Calculations on a (1 1 4) slab of Fe2Co4PdPt8Al [No. 123] with DFT (r2SCAN) (remark: on (114), O next to Fe, H to Pt) yield an activation barrier Ea for H2O(ads) dissociation calculated with the r2SCAN functional of 0.57 eV.